First-principles data

## P42/mnm SnO2(100) on C2/c Nb2O5(100), fit 3
r2SCAN+rVV10 results
work of separation: 1.64 J/m²
shortest distance across: 1.90 Å
interface dipole: -0.0820 eV

## ThGe(100) covered by Sc2C(0001)
r2SCAN+rVV10 results
work of separation: 2.18 J/m²
shortest distance across: 2.77 Å
contact potential: 0.279 eV

## HoN(100) covered by CdGeAs2(110)
r2SCAN+rVV10 results
work of separation: 0.74 J/m²
shortest distance across: 1.92 Å
interface dipole: 1.29 eV

## Ti3AlN(100) covered by ZrSi(010)
r2SCAN+rVV10 results
work of separation: 3.13 J/m²
shortest distance across: 1.93 Å
contact potential: 0.759 eV

## tetragonal HfO2(001) covered by tetragonal BaTiO3(100)
r2SCAN+rVV10 results
work of separation: 1.51 J/m²
shortest distance across: 1.94 Å

## R-3 BaSnF6(01-12) on Pnnm FeSe2(010)
r2SCAN+rVV10 results
work of separation: 0.563 J/m²
shortest distance across: 2.09 Å
interface dipole: -0.222 eV

## cubic NbN(100) covered by Ta4N5(001)
r2SCAN+rVV10 results
work of separation: 3.58 J/m²
shortest distance across: 2.11 Å
contact potential: -0.0376 eV

## SnF3(111) covered by Sb2Te2Se(0001)
r2SCAN+rVV10 results
work of separation: 0.189 J/m²
shortest distance across: 3.10 Å
interface dipole: -0.518 eV

## film of Mo(110) on Si-terminated Ti3SiC2(0001)
r2SCAN+rVV10 results
work of separation: 4.85 J/m²
work of adhesion (at most twice the metal's surface energy): 4.85 J/m²
contact angle: 64 degrees
spacing: 2.01 Å

## film of Ag(111) on TiN(001)
r2SCAN+rVV10 results
work of separation: 1.40 J/m²
work of adhesion (at most twice the metal's surface energy): 1.40 J/m²
contact angle: 83 degrees
spacing: 2.75 Å

## Ni(001) on LaAlO3(10−10) (rhombohedral perovskite structure)
r2SCAN+rVV10 results
remark: this method failed a lab check: a work of adhesion's change between two substrates
work of separation: 1.46 J/m²
work of adhesion (at most twice the metal's surface energy): 1.46 J/m²
contact angle: 120 degrees

## CuSe2(101) covered by RuO2(110)
r2SCAN+rVV10 results
work of separation: 0.96 J/m²
shortest distance across: 1.80 Å
contact potential: 0.28 eV